First-principles data

r2SCAN predicts that GeP4SnZn2 (I-4) has a magnetic moment of 0.00 μB per formula unit.
r2SCAN predicts that Cs3CuPdS4 (Cmc21) has a magnetic moment of 0.00 μB/formula unit.
PBEsol gives Au3Na4 (I-43d) a net moment per formula unit of 0.00 μB.
r2SCAN gives CuInTi (Cmcm) (remark: the magnetic order is undecided) a total spin moment per formula unit of 0.00 μB.